Computed values

Q: What does r2SCAN give for a neutral Si-site vacancy in Zr$_{3}$SiC in Cmcm, orthorhombic (Si-rich)?
A: The unrelaxed formation energy is 3.54 eV and the change of net moment is 0.0 μB.